Computed values

Formula; Space group; Case; Method; Calculated abs(Eg(G0W0) − 0.8 eV) [eV]
germanium(II) telluride (GeTe); I4mm; start: r²SCAN; derived from G0W0 from r2SCAN; 0.27